Calculated properties

## K2O2 (No. 12)
r²SCAN+rVV10 results
net moment per formula unit: 0.00 μB